- GaAl3Sb2As2 (P-4m2): DFT-LDA hole effective mass (harmonic mean over directions) 0.144 m_0
- wurtz-stannite Ag2HgGeS4: HSE06 hybrid DFT calculated E_gap 1.3 eV